Computed values

SnTiRh2 (I4/mmm) by r2SCAN meta-GGA => formation energy relative to the convex hull 0.0 meV per atom, cohesive energy (E_coh) 5.49 eV atom⁻¹, electronic density of states at the Fermi level N(E_F) 0.38 per eV per atom, γ_band 3.60 mJ/(mol K²), theoretical density 9.96 g/cm³, formation energy per atom including spin-orbit coupling -0.780 eV atom⁻¹
RhSr2Ge (R3m) by r²SCAN+rVV10 => formation energy relative to the convex hull 54 meV per atom, cohesive energy (E_coh) 4.00 eV atom⁻¹, electronic density of states at the Fermi level N(E_F) 0.83 per eV per atom, γ_band 7.80 mJ/(mol K²), theoretical density 4.49 g/cm³
D019 Al3Y (P63/mmc) by r²SCAN, harmonic, at constant volume => molar heat capacity at constant volume at 298 K (harmonic, r²SCAN) 90.0 J/(mol K)
Nb3Si2 (P4/mbm) by r2SCAN meta-GGA => V(300 K) 15.99 Å3/atom, density at 300 K 6.95 g/cm³, bulk modulus without zero-point or thermal effects 202 GPa, bulk modulus (0 K) 199 GPa, bulk modulus (300 K) 196 GPa, heat capacity C_p at 300 K 112.5 J/(mol K)
VCu2KS4 (Ama2) by r2SCAN meta-GGA => vibrational entropy at 50 K 36.8 J/(mol K), vibrational entropy at 100 K 92.8 J/(mol K), vibrational entropy at 200 K 186.4 J/(mol K), vibrational entropy at 298 K 253.6 J/(mol K), vibrational entropy at 600 K 384.8 J/(mol K), vibrational entropy at 1000 K 484.8 J/(mol K)
ZrTaFe3Co (R3m) by PBEsol+DMFT => γ 37.086 mJ/(mol K²)
Al3FeTa2 (P63/mmc) by r2SCAN meta-GGA => formation energy relative to the convex hull 0.0 meV per atom, cohesive energy (E_coh) 5.60 eV atom⁻¹, electronic density of states at the Fermi level N(E_F) 0.36 per eV per atom, γ_band 5.10 mJ/(mol K²), theoretical density 9.29 g/cm³, formation energy per atom including spin-orbit coupling -0.373 eV atom⁻¹
Ba2In2Ge2As (C2/m) by r2SCAN meta-GGA => formation energy relative to the convex hull 129 meV per atom, cohesive energy (E_coh) 3.39 eV atom⁻¹, electronic density of states at the Fermi level N(E_F) 0.25 per eV per atom, γ_band 4.13 mJ/(mol K²), theoretical density 5.54 g/cm³
Ta2SnCoO8 (Cmmm) by a learned potential, harmonic, at constant volume, without any electrons' part, on a structure that the potential relaxed and DFT didn't => harmonic phonon heat capacity at 298 K calculated with a machine-learned potential 223 J/(mol K)
Rh4MgLa (F-43m) by r2SCAN meta-GGA => formation energy relative to the convex hull 66 meV per atom, cohesive energy (E_coh) 5.03 eV atom⁻¹, electronic density of states at the Fermi level N(E_F) 0.80 per eV per atom, γ_band 11.28 mJ/(mol K²), theoretical density 9.06 g/cm³
Ca4OCl6 (P63mc) by r2SCAN meta-GGA => vibrational entropy at 50 K 33 J/(mol K), vibrational entropy at 100 K 114 J/(mol K), vibrational entropy at 200 K 255 J/(mol K), vibrational entropy at 298 K 353 J/(mol K), vibrational entropy at 600 K 537 J/(mol K), vibrational entropy at 1000 K 675 J/(mol K)
hexagonal perovskite MgBa3Sb2O9 by r2SCAN meta-GGA => vibrational entropy at 50 K 32 J/(mol K), vibrational entropy at 100 K 105 J/(mol K), vibrational entropy at 200 K 243 J/(mol K), vibrational entropy at 298 K 354 J/(mol K), vibrational entropy at 600 K 584 J/(mol K), vibrational entropy at 1000 K 768 J/(mol K)
Al6Ni3PtCo2, (100) thin film, ~12 Å thick ({102} of the parent tetragonal lattice), outermost Co replaced by Ir by PBEsol+DMFT => γ 20.29 mJ/(mol K²)
NiCaSi2 (P63/mmc) by PBEsol+DMFT => γ 2.908 mJ/(mol K²)
Al3Ca2O6 (I-43m) by PBEsol, quasi-harmonic to first order, at constant pressure, with the electrons' part, if any => isobaric heat capacity C_p at 300 K (PBEsol) 196 J/(mol K)
La5P4O (I4) by r²SCAN+rVV10 => formation energy relative to the convex hull 50 meV per atom, cohesive energy (E_coh) 5.85 eV atom⁻¹, electronic density of states at the Fermi level N(E_F) 0.23 per eV per atom, γ_band 5.5 mJ/(mol K²), theoretical density 5.37 g/cm³
Sn2MgSc (I4/mmm) by r2SCAN meta-GGA => formation energy relative to the convex hull 104 meV per atom, cohesive energy (E_coh) 3.41 eV atom⁻¹, electronic density of states at the Fermi level N(E_F) 0.57 per eV per atom, γ_band 5.40 mJ/(mol K²), theoretical density 5.63 g/cm³, formation energy per atom including spin-orbit coupling -0.344 eV atom⁻¹
Al2InAs3 (I-4m2) by PET-OMAD-S (machine-learned potential) => lowest zone-centre optic mode frequency (negative when imaginary) 57.10 cm^-1, orientation-averaged linear thermal expansion coefficient α_L(300 K) 4.048 ppm/°C, Grüneisen γ(300 K) 0.493, constant-pressure heat capacity at 300 K 136.86 J/(mol K), third-law entropy at 298.15 K 192.90 J/(mol K)
Ca2Rh3Zn (R-3m) by PBEsol+DMFT => γ 9.282 mJ/(mol K²)
Al6Ga2Ru (P-62m) by PBEsol+DMFT => γ 6.300 mJ/(mol K²)
CuAl2-type Sn2Fe, sheared by +1.5% between the [100] and [001] axes by PBEsol+DMFT => γ 43.26 mJ/(mol K²)
SnGaV4 (P4/mmm) by r2SCAN meta-GGA => formation energy relative to the convex hull 34 meV per atom, cohesive energy (E_coh) 4.32 eV atom⁻¹, electronic density of states at the Fermi level N(E_F) 0.81 per eV per atom, γ_band 11.46 mJ/(mol K²), theoretical density 7.13 g/cm³, formation energy per atom including spin-orbit coupling -0.194 eV atom⁻¹
Ru4MnTi3 (P4/mmm) by r2SCAN meta-GGA => formation energy relative to the convex hull 10 meV per atom, cohesive energy (E_coh) 5.96 eV atom⁻¹, electronic density of states at the Fermi level N(E_F) 0.45 per eV per atom, γ_band 8.56 mJ/(mol K²), theoretical density 8.77 g/cm³
Bi3GaMg6 (Pbam) by r²SCAN+rVV10 => formation energy relative to the convex hull 93 meV per atom, cohesive energy (E_coh) 2.34 eV atom⁻¹, electronic density of states at the Fermi level N(E_F) 0.17 per eV per atom, γ_band 4.0 mJ/(mol K²), theoretical density 5.41 g/cm³, formation energy per atom including spin-orbit coupling -0.162 eV atom⁻¹